DFT results

When Ga4NP2Sb [P3m1] is calculated with PET-OMat-S (machine-learned potential), the conventional cell volume (8 atoms) is 163.8 Å³. We ran DFT-PBEsol on MgMn2F6 [R-3] and found that its conventional cell volume (hexagonal axes, 27 atoms) is 411.7 Å³. We ran DFT-r2SCAN on elpasolite cesium sodium bismuth chloride and found that its conventional cell volume is 1289 Å³ and its number of atoms in the cell is 40. We ran DFT-r2SCAN on Ti4Nb3Mo2 [P-1] and found that its conventional cell volume is 304.4 Å³, its number of formula units Z is 2 and its volume per atom is 16.91 Å³. We ran PET-OMat-S (machine-learned potential) on WMo6 [I4/mmm] and found that its conventional cell volume (14 atoms) is 221.8 Å³ and its volume per atom is 15.84 Å³. When CdPt3O7 [R-3] is calculated with DFT-r2SCAN, the conventional cell volume (hexagonal axes, Z = 6) is 887.7 Å³. We ran SevenNet-0 (machine-learned potential) on VMn2Ga [Fm-3m] and found that its conventional cell volume is 197.5 Å³ and its number of formula units Z is 4. When CsGaBrF2 [Imm2] is calculated with PET-MAD-S 1.6 (machine-learned potential), the conventional cell volume is 565.6 Å³, the number of formula units Z is 4 and the volume per atom is 28.28 Å³. When Sn3S4Se2 [C2/m] is calculated with rev-vdW-DF2, the conventional cell volume is 434.9 Å³ and the number of formula units Z is 2. We ran revPBE on LiAg3 [P63/mmc] and found that its conventional cell volume is 139.9 Å³ and its number of formula units Z is 2. When Sc4CuAg3 [Im-3m] is calculated with PET-OMAD-S (machine-learned potential), the conventional cell volume is 298.8 Å³ and the number of formula units Z is 2. When Ni3Co3Sn2 [Pmm2] is calculated with PET-OMat-S (machine-learned potential), the conventional cell volume (8 atoms) is 103.7 Å³. When ZrWTi2C4 [R-3m] is calculated with DFT-r2SCAN, the conventional cell volume (hexagonal axes, 24 atoms) is 261.1 Å³ and the volume per atom is 10.88 Å³. When NiPtPd8Bi2 [C2/m] is calculated with optB86b-vdW, the conventional cell volume is 387.0 Å³, the number of formula units Z is 2 and the volume per atom is 16.12 Å³. When Ba2In3Al4Sn [P-4m2] is calculated with DFT-r2SCAN, the conventional cell volume is 269.2 Å³ and the number of atoms in the cell is 10. When C15H17N3O2 [P-1] is calculated with r2SCAN+rVV10, the conventional cell volume (Z = 2) is 639.4 Å³ and the volume per atom is 8.640 Å³. When Ga4P2AsSb [P3m1] is calculated with optB88-vdW, the conventional cell volume is 194.3 Å³, the number of formula units Z is 1 and the volume per atom is 24.29 Å³. When BaAu2O4 [I41/a] is calculated with BEEF-vdW, the conventional cell volume is 450.4 Å³, the number of atoms in the cell is 28 and the volume per atom is 16.08 Å³. We ran DFT-r2SCAN on Ta3Tc3BP2 [P-62m] and found that its conventional cell volume is 122.4 Å³ and its number of formula units Z is 1. When BeCd4Se5 [I-4] is calculated with PET-OMAD-S+D3(BJ) (machine-learned potential), the conventional cell volume (20 atoms) is 490.8 Å³. When In2Ga2P3As [R3m] is calculated with GFN1-xTB (tight binding), the conventional cell volume (hexagonal axes) is 586.1 Å³ and the number of formula units Z is 3. We ran PET-OMat-S (machine-learned potential) on TiGa2 [P6/mmm] and found that its conventional cell volume (Z = 1) is 47.93 Å³. When barium disilicide [P6/mmm] is calculated with PW91, the conventional cell volume is 76.51 Å³ and the number of formula units Z is 1. When Li4ZnBeO4 [I222] is calculated with DFT-r2SCAN, the conventional cell volume (Z = 2) is 177.0 Å³ and the volume per atom is 8.850 Å³.